First-principles data

formula & symmetry & method & bulk modulus B [GPa] \\
\hline
tetragonal AlPd$_6$Nb & P4/mmm, #123 & r²SCAN & 198 \\
rhombohedral KLaSeTe & R3m, #160 & r²SCAN & 30 \\
orthorhombic NbCu$_2$KSe$_4$ & Ama2, #40 & r2SCAN+rVV10 & 27 \\
rhombohedral GdRbS$_2$ & R$\bar{3}$m, #166 & r2SCAN+rVV10 & 47 \\
orthorhombic bismuth orthotantalate & Cmc2$_1$, #36 & r²SCAN & 87 \\
orthorhombic Zn$_2$BaO$_3$ & Immm, #71 & PBEsol & 126 \\
Sc3OsC4 & Immm & r2SCAN+rVV10 & 207 \\
orthorhombic HgSr$_2$F$_6$ & Immm, #71 & r²SCAN & 83 \\